## MnSn2F6 (Ccc2)
r2SCAN meta-GGA results
volume per atom: 15.3 Å^3/atom

## orthorhombic K2NaTiF6 (#71)
r2SCAN+U results
volumetric mass density: 2.99 g/cm^3
energy above the convex hull of competing phases: -26 meV/atom